Task: estimate the DFT (r2SCAN) result for Sn3Pt4NiSr2 in P-4m2.
Answer: mean net atomic charge of Sr from Bader analysis 1.45 e, mean net atomic charge of Ni from Bader analysis 0.16 e, mean net atomic charge of Pt from Bader analysis -1.18 e and mean net atomic charge of Sn from Bader analysis 0.56 e

Q: What does DFT (r2SCAN) give for Nd2MgNi2 in P4/mbm?
A: The phonon-limited electrical resistivity at room temperature in the lowest-resistivity direction is 46.69 μΩ-cm.

Q: What does r2SCAN with HSE06 band edges give for the point defect Ag_Zn in GaInZnO4 in R3m?
A: The (−1/0) level relative to the valence band maximum is 2.38 eV and the (−1/0) level's depth below the conduction band minimum is 0.63 eV.

Q: What does derived from the RPA on a second structure type (on r2SCAN's orbitals) give for LiI in Fm-3m?
A: The magnitude of the RPA total-energy difference relative to the zincblende (B3) phase is 12 meV per atom.

Task: estimate the rVV10 result for a sheet of La2GeI2 in P-3m1 (2 layers).
Answer: theoretical E_gap 0.36 eV

Q: What does DFT (PBEsol) give for Al3ZnSc2 in R-3m (+1.5% biaxial strain in the (0001) plane, other dimensions held)?
A: The lowest optical-branch frequency at the BZ center (negative for an imaginary mode) is 109.9 1/cm.

Task: estimate the HSE06 + SOC result for holes in InCdAsS in R3m.
Answer: peak relaxation-time-normalized power factor at room temperature with S at least 100 μV K⁻¹ in absolute value 3.5 ×10¹⁰ W/(m K² s) and peak relaxation-time-normalized power factor at 600 K with S at least 100 μV K⁻¹ in absolute value 14 ×10¹⁰ W/(m K² s)

Task: estimate the DFT (r2SCAN) result for BaRh3Zn2 in P6/mmm.
Answer: ħω_p (intraband, unscreened) 3.43 eV, lowest principal unscreened plasma frequency 3.35 eV, lowest plasmon energy 10.97 eV, plasmonic quality factor −ε1/ε2 at 633 nm 0.59, solar absorptance αs (opaque) 37 % and visible light transmittance of a 10 nm film 32 %

Task: estimate the r2SCAN+rVV10 result for PtN2S2 in C2/m.
Answer: formation energy relative to the convex hull 20 meV per atom, E_coh per atom 4.64 eV atom⁻¹, ρ 4.81 g/cm3 and formation energy per atom including spin-orbit coupling -0.267 eV atom⁻¹

Task: estimate the r2SCAN+U result for Mo5Li12O17 in P-1.
Answer: ratio of bulk modulus to shear modulus 1.52, longitudinal sound velocity 6.61 km/s, transverse elastic wave velocity vt 3.91 km/s, average sound velocity 4.33 km/s, θD 615 K and minimum lattice contribution to the thermal conductivity 1.8 W/mK

Task: estimate the r2SCAN + SOC result for CuInTeS in Cc (remark: The undoped crystal's own electrons and holes change the coefficient by 10 μV/K or more up to 10¹⁸ per cm³ at 600 K and up to 10¹⁹ at 900 K, and the second set's often at heavier doping and lower temperature too. Those values, of which some even have their sign reversed, hang on the gap, and on giving electrons and holes the same relaxation time. r2SCAN usually makes a gap too narrow. HSE06 gives these bands a gap of 1.00 eV).
Answer: S (undoped, 300 K) -560 uV/K, S (undoped, 600 K) -274 uV/K and S (undoped, 900 K) -180 uV/K

Task: estimate the DFT (r2SCAN) result for MnTaB4 in P6/mmm.
Answer: average volume per atom 8.6 Å³ per atom

Q: What does DFT (r2SCAN) give for the (101) facet of MnRbP in P4/nmm (14.5 Å film)?
A: The E_vac − EF is 2.83 eV.

Q: What does DFT (r2SCAN) give for 99Ru Mössbauer spectroscopy of IrRu5W2 in Amm2?
A: The average Mössbauer isomer shift (IS) referenced to ruthenium metal is 0.01 mm/s.

Q: What does DFT (r2SCAN) give for Ru2ScSb in Fm-3m?
A: The nearest-neighbour Ru–Sb distance is 2.75 Å and the nearest-neighbour Sc–Ru distance is 2.75 Å.

Task: estimate the DFT (r2SCAN) result for Ga9Ni2Ba in P6/mmm.
Answer: interband part of Im ε(ω) at a photon energy of 3 eV 15 and interband part of Im ε(ω) at a photon energy of 5 eV 6.8